[r2SCAN+rVV10] Tl3Pb2Br8 (C2/m): D(EF) with spin-orbit interaction = 0.56 per eV per atom
[r2SCAN] PdTi₂N (P6₃/mmc): mean Bader basin volume V_Bader of Ti = 9.4 Å3, mean Bader basin volume V_Bader of Pd = 20.9 Å3, mean Bader basin volume V_Bader of N = 11.1 Å3
[r2SCAN+D4] Bi2Mo2O9 (P21/c): computed energy gap = 3.01 eV [measured: band gap 3.1 eV]
[r2SCAN] Rb2EuF6 (P-3m1): E above hull = 20 meV/atom, cohesive energy per atom = 4.10 eV/atom, density = 4.49 g/cc